Calculated properties

When FePd8In2 (Immm) is calculated with r2SCAN meta-GGA, the field gradient Vzz (Fe) is 3.12 ×10²¹ V/m², the field gradient's asymmetry (Fe) is 0.26, the field gradient Vzz (In) is -5.83 ×10²¹ V/m², the field gradient's asymmetry (In) is 0.34, the quadrupole coupling size (In) is 109 MHz and the highest NQR line (In) is 18.0 MHz.
We ran HSE06 hybrid DFT on Zn_{Si} in elemental silicon (Si) (remark: shallow levels aren't counted) and found that its highest stable charge is 0 e and its lowest stable charge is -2 e.
When ordered Hg0.5Zn0.5S (P-4m2) is calculated with HSE06 hybrid DFT, the computed widest gap near the Fermi level is 1.538 eV and the computed gap between filled and empty levels is 1.538 eV.
When Dy2Ni2In (Cmmm) is calculated with r2SCAN meta-GGA (remark: metallic, and in good metals electrons carry most of the heat), the bulk over shear modulus is 2.17, the longitudinal sound speed is 3.87 km/s, the transverse sound speed is 2.07 km/s, the mean sound speed is 2.31 km/s, the Debye temperature is 253 K and the minimum lattice thermal conductivity is 0.60 W/(m K).
When Ti5Ni2Ge (I4/mcm) is calculated with r2SCAN meta-GGA, the mean Bader charge (Ti) is 1.07 e, the mean Bader charge (Ni) is -1.62 e and the mean Bader charge (Ge) is -2.10 e.
When FeNi7B4 (Cmm2) is calculated with r2SCAN meta-GGA, the formation energy is -0.26 eV per atom.
We ran r2SCAN meta-GGA on GePN3 (P21) and found that its electron mass (along b) is 0.44 m_e, its electron mass (at 2° from the normal to the bc plane) is 0.56 m_e and its electron mass (at 2° from c) is 0.71 m_e.
We ran r2SCAN meta-GGA on NbMo (Cmmm) and found that its elastic constant (C11) is 385 GPa, its elastic constant (C12) is 145 GPa, its elastic constant (C13) is 143 GPa, its elastic constant (C22) is 295 GPa, its elastic constant (C23) is 215 GPa and its elastic constant (C33) is 335 GPa.
When CaLa2Co2Si3O12 (I41/acd) is calculated with r²SCAN+U, the computed band gap is 3.19 eV.
When Cd substituting for Mg in Mg4Co (I4/m) (1 in 20) is calculated with DFT (PBEsol), the density of states within about 0.4 eV of the Fermi level is 0.552 states/eV per atom.
When Ca3Pd2Ag3 (P-62m) is calculated with r2SCAN meta-GGA, the resistivity times mean free path along worst axis is 23.8 ×10⁻¹⁶ Ω m².
We ran r²SCAN with HSE06 band edges on Al on Si's site in Ba2Si5N8 (Pmn21) (site 4b at 0.25 0.66 0.19, in the growth that favours it most) and found that its formation energy with Fermi level at valence band top (charge 0) is 1.39 eV and its formation energy with Fermi level at valence band top (charge -1) is 2.40 eV.
When TiRh2Sn2 (Pmmn) is calculated with r2SCAN meta-GGA, the log moment slope with log volume is 1.32 and the hydrostatic bulk modulus is 145 GPa.
We ran r2SCAN meta-GGA on Mn2Ni9As (P4/mmm) and found that its shear modulus is 90.0 GPa, its Young's modulus is 233 GPa, its Poisson ratio is 0.29, its density is 8.81 g/cm³, its hydrostatic bulk modulus is 189 GPa and its universal anisotropy index is 0.75.
When CuCoS4 (P21/c) is calculated with r2SCAN meta-GGA, the field gradient Vzz (Cu) is -1.39 ×10²¹ V/m², the field gradient's asymmetry (Cu) is 0.54, the quadrupole coupling size (Cu) is 7.40 MHz, the highest NQR line (Cu) is 3.87 MHz, the field gradient Vzz (Co) is -2.29 ×10²¹ V/m² and the field gradient's asymmetry (Co) is 0.39.
When V_{W} in Cu6SnWSe8 (F-43m) is calculated with r²SCAN with HSE06 band edges, the relaxation energy (hole capture at charge -1) is 0.08 eV and the emission width at 300 K (hole capture at charge -1) is 0.15 eV.